Within r2SCAN+U+rVV10, rhombohedral Rb<sub>2</sub>NiMnCl<sub>6</sub> [R-3m] is found to have a formation energy of -1.74 eV/atom.
Within r2SCAN meta-GGA, tetragonal Ta<sub>3</sub>Mo<sub>2</sub>Pt [P4/mmm] is found to have a formation energy of -0.34 eV/atom.
tetragonal HfRu<sub>2</sub>Cd [P4/mmm] was studied in DFT (PBEsol), where its formation energy equals -0.15 eV/atom.
Within r2SCAN+U, CuZnO2 [Cmmm] is found to have a formation energy of -1.16 eV/atom.